Calculated properties

We ran DFT-r2SCAN on YMgRh2Si2 (#164) and found that its reflectance (450 nm) is 42 %, its reflectance (550 nm) is 52 %, its reflectance (633 nm) is 43 % and its reflectance (650 nm) is 44 %.
When MgPt2 (#63) is calculated with DFT-r2SCAN, the reflectance (450 nm) is 60 %, the reflectance (550 nm) is 61 %, the reflectance (633 nm) is 62 % and the reflectance (650 nm) is 62 %.
We ran DFT-r2SCAN on ZrRhPdAu (Pmmm) and found that its reflectance (450 nm) is 68 %, its reflectance (550 nm) is 64 %, its reflectance (633 nm) is 61 % and its reflectance (650 nm) is 60 %.
We ran DFT-r2SCAN on Sc5AgZn4 (#123) and found that its reflectance (450 nm) is 45 %, its reflectance (550 nm) is 46 %, its reflectance (633 nm) is 48 % and its reflectance (650 nm) is 49 %.
We ran DFT-r2SCAN on Ca2Rh4SbAs3 (P-4m2) and found that its reflectance (450 nm) is 39 %, its reflectance (550 nm) is 48 %, its reflectance (633 nm) is 55 % and its reflectance (650 nm) is 57 %.
We ran r²SCAN+rVV10 on La4Pd3Bi8 (P-4m2) and found that its reflectance (450 nm) is 41 %, its reflectance (550 nm) is 44 %, its reflectance (633 nm) is 46 % and its reflectance (650 nm) is 47 %.
When YRh5InAs2 (#123) is calculated with DFT-r2SCAN, the reflectance (450 nm) is 55 %, the reflectance (550 nm) is 62 %, the reflectance (633 nm) is 65 % and the reflectance (650 nm) is 65 %.
We ran r²SCAN+rVV10 on La2Ru2I (P63/mmc) and found that its reflectance (450 nm) is 48 %, its reflectance (550 nm) is 44 %, its reflectance (633 nm) is 46 % and its reflectance (650 nm) is 47 %.
We ran DFT-r2SCAN on SrAgZn (#187) and found that its reflectance (450 nm) is 72 %, its reflectance (550 nm) is 66 %, its reflectance (633 nm) is 63 % and its reflectance (650 nm) is 62 %.
When YMgZnGa (#216) is calculated with DFT-r2SCAN, the reflectance (450 nm) is 61 %, the reflectance (550 nm) is 59 %, the reflectance (633 nm) is 53 % and the reflectance (650 nm) is 51 %.
We ran DFT-r2SCAN on MnPt6In (Fm-3m) and found that its reflectance (450 nm) is 64 %, its reflectance (550 nm) is 66 %, its reflectance (633 nm) is 64 % and its reflectance (650 nm) is 63 %.
When LaCuZn11 (#12) is calculated with DFT-r2SCAN, the reflectance (450 nm) is 71 %, the reflectance (550 nm) is 71 %, the reflectance (633 nm) is 68 % and the reflectance (650 nm) is 68 %.
We ran DFT-r2SCAN on CaAu2Sn (#194) and found that its reflectance (450 nm) is 47 %, its reflectance (550 nm) is 52 %, its reflectance (633 nm) is 65 % and its reflectance (650 nm) is 68 %.
We ran DFT-r2SCAN on MgPd4Zn (#12) and found that its reflectance (450 nm) is 51 %, its reflectance (550 nm) is 57 %, its reflectance (633 nm) is 61 % and its reflectance (650 nm) is 61 %.
When Ta3V8W (#156) is calculated with DFT-r2SCAN, the reflectance (450 nm) is 63 %, the reflectance (550 nm) is 63 %, the reflectance (633 nm) is 61 % and the reflectance (650 nm) is 61 %.
When La2Pt6Ge (C2/m) is calculated with DFT-r2SCAN, the reflectance (450 nm) is 50 %, the reflectance (550 nm) is 53 %, the reflectance (633 nm) is 58 % and the reflectance (650 nm) is 58 %.
When Ag2HgGeSe4 (#121) is calculated with r²SCAN+rVV10, the reflectance (450 nm) is 24 %, the reflectance (550 nm) is 30 %, the reflectance (633 nm) is 29 % and the reflectance (650 nm) is 30 %.
We ran DFT-r2SCAN on CaPtZnGa2 (#44) and found that its reflectance (450 nm) is 61 %, its reflectance (550 nm) is 70 %, its reflectance (633 nm) is 68 % and its reflectance (650 nm) is 68 %.
We ran DFT-r2SCAN on TiRhPt3 (#12) and found that its reflectance (450 nm) is 67 %, its reflectance (550 nm) is 65 %, its reflectance (633 nm) is 63 % and its reflectance (650 nm) is 63 %.
We ran DFT-r2SCAN on Pd3S (#63) and found that its reflectance (450 nm) is 39 %, its reflectance (550 nm) is 46 %, its reflectance (633 nm) is 58 % and its reflectance (650 nm) is 59 %.
When Ag7Au5 (#25) is calculated with DFT-r2SCAN, the reflectance (450 nm) is 46 %, the reflectance (550 nm) is 91 %, the reflectance (633 nm) is 95 % and the reflectance (650 nm) is 95 %.
We ran DFT-r2SCAN on Pu5Ru3 (#140) and found that its reflectance (450 nm) is 56 %, its reflectance (550 nm) is 59 %, its reflectance (633 nm) is 62 % and its reflectance (650 nm) is 62 %.
We ran DFT-r2SCAN on PrCu2Si2 (I4/mmm) and found that its reflectance (450 nm) is 48 %, its reflectance (550 nm) is 48 %, its reflectance (633 nm) is 53 % and its reflectance (650 nm) is 54 %.
When Zn4GaSn (#216) is calculated with DFT-r2SCAN, the reflectance (450 nm) is 91 %, the reflectance (550 nm) is 91 %, the reflectance (633 nm) is 91 % and the reflectance (650 nm) is 91 %.
We ran DFT-r2SCAN on NbCuP2 (#62) and found that its reflectance (450 nm) is 49 %, its reflectance (550 nm) is 50 %, its reflectance (633 nm) is 51 % and its reflectance (650 nm) is 51 %.
We ran DFT-r2SCAN on LaHg3 (#194) and found that its reflectance (450 nm) is 44 %, its reflectance (550 nm) is 50 %, its reflectance (633 nm) is 64 % and its reflectance (650 nm) is 66 %.
When Ti8Rh3Pd (#123) is calculated with DFT-r2SCAN, the reflectance (450 nm) is 55 %, the reflectance (550 nm) is 64 %, the reflectance (633 nm) is 61 % and the reflectance (650 nm) is 60 %.
We ran r²SCAN+rVV10 on Y4ScTe5 (#139) and found that its reflectance (450 nm) is 22 %, its reflectance (550 nm) is 16 %, its reflectance (633 nm) is 31 % and its reflectance (650 nm) is 35 %.
We ran DFT-r2SCAN on U2PtC2 (#139) and found that its reflectance (450 nm) is 45 %, its reflectance (550 nm) is 47 %, its reflectance (633 nm) is 43 % and its reflectance (650 nm) is 43 %.
When ScRh6Sb4 (#187) is calculated with DFT-r2SCAN, the reflectance (450 nm) is 46 %, the reflectance (550 nm) is 49 %, the reflectance (633 nm) is 51 % and the reflectance (650 nm) is 52 %.
We ran DFT-r2SCAN on Sr3In2Ge2 (#71) and found that its reflectance (450 nm) is 48 %, its reflectance (550 nm) is 45 %, its reflectance (633 nm) is 41 % and its reflectance (650 nm) is 41 %.
We ran DFT-r2SCAN on primitive tetragonal LuRh4B4 and found that its reflectance (450 nm) is 53 %, its reflectance (550 nm) is 51 %, its reflectance (633 nm) is 55 % and its reflectance (650 nm) is 56 %.